{"compound": "As2Ir2O7", "space_group": "Fd-3m", "method": "DFT-PBEsol", "volume per atom [Å³ per atom]": 11.0}
{"compound": "P substituting for Si at the Al(001)/Si(001) interface", "system": "1.69×10¹⁴ atoms/cm²", "method": "DFT-HSE06", "remark": "a lone dopant may differ; an idealized interface; the same calculation in r2SCAN failed its lab check", "change in n-type Schottky barrier height (doped − undoped) [eV]": -0.15}
{"compound": "NiMo2O7", "space_group": "C2", "method": "r2SCAN+U+rVV10", "crystallographic density Dx [g/cm3]": 4.71, "energy above the lowest-energy combination of other phases [meV atom⁻¹]": 112}
{"compound": "La3Ru2Ga9", "space_group": "Immm", "system": "Mössbauer hyperfine parameters of 99Ru", "method": "DFT-r2SCAN", "Ru isomer shift relative to Ru metal [mm/s]": -0.58, "Ru Mössbauer quadrupole coupling constant e²qQ [mm/s]": -0.17, "Vzz(Ru) [×10²¹ V/m²]": -2.15, "Ru-site field-gradient asymmetry parameter": 0.09}